DFT results

| Compound | Space group | Functional | Result |
|---|---|---|---|
| Ba2GeTe5 | Cm | r2SCAN+SOC | valence spin splitting 18 meV; valence spin splitting coefficient α 0.77 eV Å; conduction spin splitting 84 meV |
| K3NaSe4 | Immm | r2SCAN+SOC | valence spin splitting 0.00 meV; valence spin splitting coefficient α 0.00 eV Å; conduction spin splitting 0.00 meV; conduction spin splitting coefficient α 0.00 eV Å |
| palladium diarsenide | C2/c | r2SCAN+SOC | valence spin splitting 0.00 meV; valence spin splitting coefficient α 0.00 eV Å; conduction spin splitting 0.00 meV; conduction spin splitting coefficient α 0.00 eV Å |
| RaIn2Te4 | I422 | r2SCAN+SOC | valence spin splitting 1 meV; valence spin splitting coefficient α 0.05 eV Å; conduction spin splitting 0.00 meV |
| Na2C6O6S2Cl4·2H2O | P21/c | r2SCAN+SOC | valence spin splitting 0.00 meV; valence spin splitting coefficient α 0.00 eV Å; conduction spin splitting 0.00 meV; conduction spin splitting coefficient α 0.00 eV Å |
| NiN2S2 | C2/m | r2SCAN+SOC | valence spin splitting 0.00 meV; valence spin splitting coefficient α 0.00 eV Å; conduction spin splitting 0.00 meV; conduction spin splitting coefficient α 0.00 eV Å |
| RbLiHgBr4 | P21/m | r2SCAN+SOC | valence spin splitting 0.00 meV; valence spin splitting coefficient α 0.00 eV Å; conduction spin splitting 0.00 meV; conduction spin splitting coefficient α 0.00 eV Å |
| C14H10Cl3NO4 | C2 | r2SCAN+SOC | valence spin splitting 0.00 meV; conduction spin splitting 0.00 meV |
| GaAl2Te3 | C2/m | r2SCAN+SOC | valence spin splitting 0.00 meV; valence spin splitting coefficient α 0.00 eV Å; conduction spin splitting 0.00 meV; conduction spin splitting coefficient α 0.00 eV Å |
| BiHgOS | C2 | r2SCAN+SOC | valence spin splitting 6 meV; conduction spin splitting 170 meV; conduction spin splitting coefficient α 0.62 eV Å |
| TaVO5 | Pnma | r2SCAN+SOC | valence spin splitting 0.00 meV; valence spin splitting coefficient α 0.00 eV Å; conduction spin splitting 0.00 meV; conduction spin splitting coefficient α 0.00 eV Å |
| BaSr3P2Br2 | Cm | r2SCAN+SOC | valence spin splitting 0.00 meV; conduction spin splitting 0.00 meV |
| NaAgBe2Cl6 | C2/c | r2SCAN+SOC | valence spin splitting 0.00 meV; valence spin splitting coefficient α 0.00 eV Å; conduction spin splitting 0.00 meV; conduction spin splitting coefficient α 0.00 eV Å |
| SrCuScTe2Se | Cmcm | r2SCAN+SOC | valence spin splitting 0.00 meV; valence spin splitting coefficient α 0.00 eV Å; conduction spin splitting 0.00 meV; conduction spin splitting coefficient α 0.00 eV Å |
| Rb2PbF4 | Pbam | r2SCAN+SOC | valence spin splitting 0.00 meV; valence spin splitting coefficient α 0.00 eV Å; conduction spin splitting 0.00 meV; conduction spin splitting coefficient α 0.00 eV Å |
| Ba4Hf3TiO12 | Amm2 | r2SCAN+SOC | valence spin splitting 0.00 meV; conduction spin splitting 18 meV |
| CaGa2O4 | Ama2 | r2SCAN+SOC | valence spin splitting 0.00 meV; conduction spin splitting 0.00 meV |
| K2PdS8O26 | P-1 | r2SCAN+SOC | valence spin splitting 0.00 meV; valence spin splitting coefficient α 0.00 eV Å; conduction spin splitting 0.00 meV; conduction spin splitting coefficient α 0.00 eV Å |
| CsKAgSb | P21/m | r2SCAN+SOC | valence spin splitting 0.00 meV; valence spin splitting coefficient α 0.00 eV Å; conduction spin splitting 0.00 meV; conduction spin splitting coefficient α 0.00 eV Å |
| K2Sr2UO6 | C2/m | r2SCAN+SOC | valence spin splitting 0.00 meV; valence spin splitting coefficient α 0.00 eV Å; conduction spin splitting 0.00 meV; conduction spin splitting coefficient α 0.00 eV Å |
| barium pyroborate | P21/c | r2SCAN+SOC | valence spin splitting 0.00 meV; valence spin splitting coefficient α 0.00 eV Å; conduction spin splitting 0.00 meV; conduction spin splitting coefficient α 0.00 eV Å |
| LiV2O6H | C2/c | r2SCAN+SOC | valence spin splitting 0.00 meV; valence spin splitting coefficient α 0.00 eV Å; conduction spin splitting 0.00 meV; conduction spin splitting coefficient α 0.00 eV Å |
| LiBiGe2O6 | C2/c | r2SCAN+SOC | valence spin splitting 0.00 meV; valence spin splitting coefficient α 0.00 eV Å; conduction spin splitting 0.00 meV; conduction spin splitting coefficient α 0.00 eV Å |
| Ba3MgSi2 | Ibam | r2SCAN+SOC | valence spin splitting 0.00 meV; valence spin splitting coefficient α 0.00 eV Å; conduction spin splitting 0.00 meV; conduction spin splitting coefficient α 0.00 eV Å |
| C11H15N5S | P-1 | r2SCAN+SOC | valence spin splitting 0.00 meV; valence spin splitting coefficient α 0.00 eV Å; conduction spin splitting 0.00 meV; conduction spin splitting coefficient α 0.00 eV Å |
| C24H24N6O8S2Zn | P-1 | r2SCAN+SOC | valence spin splitting 0.00 meV; valence spin splitting coefficient α 0.00 eV Å; conduction spin splitting 0.00 meV; conduction spin splitting coefficient α 0.00 eV Å |
| CsTlPdBr4 | Pmmm | r2SCAN+SOC | valence spin splitting 0.00 meV; valence spin splitting coefficient α 0.00 eV Å; conduction spin splitting 0.00 meV; conduction spin splitting coefficient α 0.00 eV Å |
| Na2YCuF8 | P-1 | r2SCAN+SOC | valence spin splitting 0.00 meV; valence spin splitting coefficient α 0.00 eV Å; conduction spin splitting 0.00 meV; conduction spin splitting coefficient α 0.00 eV Å |
| Cs2NaSbF6 | R-3m | r2SCAN+SOC | valence spin splitting 0.00 meV; valence spin splitting coefficient α 0.00 eV Å; conduction spin splitting 0.00 meV; conduction spin splitting coefficient α 0.00 eV Å |
| Cs2Mg(SeO3)2 | R-3m | r2SCAN+SOC | valence spin splitting 0.00 meV; valence spin splitting coefficient α 0.00 eV Å; conduction spin splitting 0.00 meV; conduction spin splitting coefficient α 0.00 eV Å |
| CaLaCuS3 | Pnma | r2SCAN+SOC | valence spin splitting 0.00 meV; valence spin splitting coefficient α 0.00 eV Å; conduction spin splitting 0.00 meV; conduction spin splitting coefficient α 0.00 eV Å |
| Na4Pa3NbN8 | R-3m | r2SCAN+SOC | valence spin splitting 0.00 meV; valence spin splitting coefficient α 0.00 eV Å; conduction spin splitting 0.00 meV; conduction spin splitting coefficient α 0.00 eV Å |